La3SrTe4 in Cmmm, no. 65 | Ziman's formula (on r2SCAN's electron-phonon coupling, with PBEsol's spin-orbit correction) | rise of the phonon-limited resistivity with temperature at 300 K in r2SCAN, with any correction for spin-orbit coupling: 0.341 % per K
C2Hf3N in Immm, no. 71, spin-orbit: if heavy | Ziman's formula (on r2SCAN's electron-phonon coupling, with PBEsol's spin-orbit correction) | rise of the phonon-limited resistivity with temperature at 300 K in r2SCAN, with any correction for spin-orbit coupling: 0.478 % per K